DFT (r2SCAN) run on Ca3TeO6 [P21/c] finished: unit cell volume = 259.6 Å³, number of formula units Z = 2
DFT (r2SCAN) run on strontium pyrotantalate [Cmcm, #63] finished: unit cell volume (44 atoms) = 616.4 Å³, volume per atom = 14.01 Å³
hybrid DFT (HSE06) run on Y₃Ru₂Zn₄ [C2/m, #12] finished: unit cell volume (Z = 2) = 353.4 Å³
r²SCAN+rVV10 run on Y₅Al₃ [P6₃/mcm, #193] finished: unit cell volume (Z = 2) = 436.8 Å³, volume per atom = 27.30 Å³
DFT-PBE run on Hg₂SeS [P4̄m2, #115] finished: unit cell volume (4 atoms) = 115.3 Å³
DFT-PBE run on CuAu-ordered GaAlAs2 [P-4m2] finished: unit cell volume (4 atoms) = 95.13 Å³
DFT (r2SCAN) run on NpCm2Si2 [P4/mbm] finished: unit cell volume (10 atoms) = 243.5 Å³
DFT (r2SCAN) run on trizinc dinitride [R3̄m, #166] finished: unit cell volume (hexagonal axes, Z = 6) = 356.4 Å³, volume per atom = 11.88 Å³
PET-OMat-S (machine-learned potential) run on La₃Ru₂Si₃ [C2/m, #12] finished: unit cell volume = 371.0 Å³, number of atoms in the cell = 16
DFT (r2SCAN) run on Lu₂Sc₂CS₃ [Cmmm, #65] finished: unit cell volume = 282.6 Å³, number of atoms in the cell = 16
r²SCAN0 run on lithium trihydrogen selenite [Pc, #7] finished: unit cell volume = 255.4 Å³, number of formula units Z = 2
r²SCAN+rVV10 run on Tl₂PbO₂ [Cmcm, #63] finished: unit cell volume (20 atoms) = 446.0 Å³, volume per atom = 22.30 Å³